Li2O2Pd (space group Immm); r²SCAN; energy above the ground-state hull: 0.0 meV atom⁻¹; E_coh: 4.08 eV/atom; crystal density: 4.91 g/cc; vs measured: density = 4.85 g/cm³ (Li2CuO2 type, single crystal, X-ray density, single-crystal X-ray diffraction)
monoclinic GeMnO3; r2SCAN+U; maximum phonon frequency: 871 cm-1; maximum longitudinal phonon frequency at the Gamma point: 856 cm-1; arithmetic mean of the phonon frequencies: 370 cm-1; θD (from mean phonon frequency): 710 K; largest gap in the vibrational density of states (VDOS): 119 cm-1; zero-point vibrational energy (ZPVE): 68.8 meV atom⁻¹; vs measured: GeMnO3 (orthopyroxene (enstatite type), Pbca): Debye temperature = 230 K (calorimetric, from heat capacity between 15.6 and 29 K)
Cmcm CaPtO3(010) on top of P63/mmc Zr2N2S(0001); r2SCAN+rVV10; ideal work of separation (W_sep): 1.51 J m-2; minimum interfacial distance: 2.11 angstrom; dipole-induced potential shift at the interface: 1.57 eV
Ga2InPd8 (space group Immm); r²SCAN; minimum Pd–Ga interatomic distance: 2.56 angstrom; Pd–Pd nearest-neighbor distance: 2.72 angstrom; minimum Pd–In interatomic distance: 2.74 angstrom
Nb7Ni6 μ phase, neutral niobium vacancy, Wyckoff 6c, x = 0, y = 0, z = 0.35, niobium-rich; r²SCAN; defect formation energy (no ionic relaxation): 2.52 eV
Cu3VSe2S2 (space group Cmm2), at 600 K; r²SCAN; a-axis κph within one 100 nm crystallite: 2.3 W m-1 K-1; b-axis lattice thermal conductivity of a single 100 nm grain: 2.3 W m-1 K-1; intragrain lattice thermal conductivity along c for a grain size of 100 nm: 2.2 W m-1 K-1
In3IrLa3Si2 (space group P-62m); r²SCAN; dip position in the reflection spectrum: 570 nm; reflectivity at the dip: 48 %
AsHfTi2 (space group Cmcm); r²SCAN; ρλ along the worst axis: 52.4 ×10⁻¹⁶ Ω m²
As5B4Ga (space group I-4m2); HSE06; computed smallest direct band-gap energy Eg,dir: 1.08 eV
GaNi2Si3 (space group C2221); r²SCAN; bulk modulus B0: 164 GPa
AgAlSe2 (space group P42/m); r2SCAN+rVV10 shifted to the HSE06 gap; refractive index at 589 nm (E ⊥ c): 2.31; nc(589 nm): 2.37; vs measured: AgAlSe2 (chalcopyrite, I-42d): refractive index = 2.47
Al3Ba3Ga2 (space group P63/mmc), indium-on-gallium substitution, substitution level 1/8; PET-OMAD-S (machine-learned potential); substitution energy E_sub: 0.1 eV
Hf7S12 (space group P-1); r²SCAN; computed band gap with SOC: 0.00 eV
C24H26Cl14N4Si (space group C2/m); r2SCAN+rVV10; ΔEf: -0.2 eV/atom
BFe2O4 (space group Pmc21); r2SCAN+U shifted to the HSE06 gap; refractive index for 589 nm light polarised parallel to the a-axis: 1.43; nb(589 nm): 2.18; nc(589 nm): 1.95
BiTeO4F (space group C2/m); r²SCAN; ΔEf: -1.3 eV/atom